Computed values

AlCo6Fe5 (space group Immm); r2SCAN; conventional cell volume (24 atoms): 274.8 Å³
γ-SnCu3 (space group Fm-3m); PBEsol; unit cell volume: 222.4 Å³; number of formula units Z: 4